Calculations on Ta4C2PS in P-6m2 with r²SCAN yield a colour CIELAB (L*) of 77, a colour CIELAB (a*) of 3, a colour CIELAB (b*) of 7 and a colour CIELAB (C*) of 8. Calculations on YTaRu2 in P4/mmm with r²SCAN yield a colour CIELAB (L*) of 77, a colour CIELAB (a*) of -2, a colour CIELAB (b*) of 0.00 and a colour CIELAB (C*) of 2. With r²SCAN, we obtain for SrCu2Zn4 in I4/mmm a colour CIELAB (L*) of 78, a colour CIELAB (a*) of 2, a colour CIELAB (b*) of 1 and a colour CIELAB (C*) of 2. Calculations on Tm2Cu2In in P4/mbm with r²SCAN yield a colour CIELAB (L*) of 77, a colour CIELAB (a*) of 7, a colour CIELAB (b*) of 6 and a colour CIELAB (C*) of 10. Calculations on LaCuGeN in P4/nmm with r²SCAN yield a colour CIELAB (L*) of 62, a colour CIELAB (a*) of 13, a colour CIELAB (b*) of 4 and a colour CIELAB (C*) of 14. With r²SCAN+rVV10, we obtain for Pr2Bi in I4/mmm a colour CIELAB (L*) of 72, a colour CIELAB (a*) of -3, a colour CIELAB (b*) of 2 and a colour CIELAB (C*) of 4. Calculations on Co4Ga3Al in P4/mmm with r²SCAN yield a colour CIELAB (L*) of 74, a colour CIELAB (b*) of 5 and a colour CIELAB (C*) of 5. Calculations on Pt4Cu3 in R3 with r²SCAN yield a colour CIELAB (L*) of 86, a colour CIELAB (a*) of 1, a colour CIELAB (b*) of 4 and a colour CIELAB (C*) of 4. With r²SCAN, we obtain for Zr3ZnN in Pm-3m a colour CIELAB (L*) of 77, a colour CIELAB (a*) of 4, a colour CIELAB (b*) of -5 and a colour CIELAB (C*) of 6. With r²SCAN+rVV10, we obtain for CuPdTe4 in P2/m a colour CIELAB (L*) of 80, a colour CIELAB (a*) of 1, a colour CIELAB (b*) of 2 and a colour CIELAB (C*) of 2. Calculations on B2 FeRh in Pm-3m with r²SCAN yield a colour CIELAB (L*) of 80, a colour CIELAB (a*) of -1, a colour CIELAB (b*) of -3 and a colour CIELAB (C*) of 3. Calculations on Cu6Au2Al in C2/m with r²SCAN yield a colour CIELAB (L*) of 87, a colour CIELAB (a*) of 2, a colour CIELAB (b*) of 12 and a colour CIELAB (C*) of 12. With r²SCAN, we obtain for Ca3Mg8Zn3 in Immm a colour CIELAB (L*) of 90, a colour CIELAB (a*) of 0.00, a colour CIELAB (b*) of 4 and a colour CIELAB (C*) of 4. With r²SCAN, we obtain for Sc3Ru2PdSn3 in P-62m a colour CIELAB (L*) of 74, a colour CIELAB (a*) of 1, a colour CIELAB (b*) of -4 and a colour CIELAB (C*) of 5. With r²SCAN, we obtain for TiPd2Cu in Pmmn a colour CIELAB (L*) of 79, a colour CIELAB (a*) of 1, a colour CIELAB (b*) of 3 and a colour CIELAB (C*) of 3. With r²SCAN, we obtain for Sm2MgGe2 in P4/mbm a colour CIELAB (L*) of 74, a colour CIELAB (a*) of -1, a colour CIELAB (b*) of 0.00 and a colour CIELAB (C*) of 1. With r²SCAN, we obtain for IrPtGe2 in Pmn21 a colour CIELAB (L*) of 75, a colour CIELAB (a*) of 2, a colour CIELAB (b*) of 0.00 and a colour CIELAB (C*) of 2. Calculations on Ir7Si in Fm-3m with r²SCAN yield a colour CIELAB (L*) of 85, a colour CIELAB (a*) of 1, a colour CIELAB (b*) of -2 and a colour CIELAB (C*) of 2. Calculations on Ca2Ni7GaP3 in I-4m2 with r²SCAN yield a colour CIELAB (L*) of 78, a colour CIELAB (a*) of -3, a colour CIELAB (b*) of 6 and a colour CIELAB (C*) of 7. With r²SCAN, we obtain for LaScMgZn in P4mm a colour CIELAB (L*) of 83, a colour CIELAB (a*) of 1, a colour CIELAB (b*) of 3 and a colour CIELAB (C*) of 3. Calculations on Rh4Cu5 in I4/mmm with r²SCAN yield a colour CIELAB (L*) of 87, a colour CIELAB (a*) of -1, a colour CIELAB (b*) of 5 and a colour CIELAB (C*) of 5. With r²SCAN, we obtain for CaIrPN in P4/nmm a colour CIELAB (L*) of 58, a colour CIELAB (a*) of 1, a colour CIELAB (b*) of 1 and a colour CIELAB (C*) of 2. Calculations on Ba2CoIr in R3m with r²SCAN+rVV10 yield a colour CIELAB (L*) of 70, a colour CIELAB (a*) of 4, a colour CIELAB (b*) of 2 and a colour CIELAB (C*) of 4. Calculations on AgAu12Zn3 in P4/mmm with r²SCAN yield a colour CIELAB (L*) of 84, a colour CIELAB (a*) of 15, a colour CIELAB (b*) of 16 and a colour CIELAB (C*) of 22. Calculations on Zr2Rh5Ge in Pbam with r²SCAN yield a colour CIELAB (L*) of 79, a colour CIELAB (a*) of 1, a colour CIELAB (b*) of 0.00 and a colour CIELAB (C*) of 1. With r²SCAN, we obtain for ZrRh6Ge3P in P-6m2 a colour CIELAB (L*) of 78, a colour CIELAB (a*) of -3, a colour CIELAB (b*) of 2 and a colour CIELAB (C*) of 3. With r²SCAN, we obtain for Hf2ZrGa4 in I4/mmm a colour CIELAB (L*) of 75, a colour CIELAB (a*) of 3, a colour CIELAB (b*) of -2 and a colour CIELAB (C*) of 4. With r²SCAN, we obtain for La2AuSn in Amm2 a colour CIELAB (L*) of 76, a colour CIELAB (a*) of -1, a colour CIELAB (b*) of 3 and a colour CIELAB (C*) of 3. With r²SCAN, we obtain for V4CP2N in P-3m1 a colour CIELAB (L*) of 78, a colour CIELAB (a*) of -1, a colour CIELAB (b*) of 3 and a colour CIELAB (C*) of 3. Calculations on YCo in R-3m with r²SCAN+rVV10 yield a colour CIELAB (L*) of 77, a colour CIELAB (a*) of -3, a colour CIELAB (b*) of 3 and a colour CIELAB (C*) of 4. With r²SCAN+rVV10, we obtain for Ba2Sb2As in Immm a colour CIELAB (L*) of 77, a colour CIELAB (a*) of 1, a colour CIELAB (b*) of 4 and a colour CIELAB (C*) of 4. With r²SCAN, we obtain for LaCo2PN in Cmcm a colour CIELAB (L*) of 71, a colour CIELAB (a*) of 2, a colour CIELAB (b*) of 3 and a colour CIELAB (C*) of 4.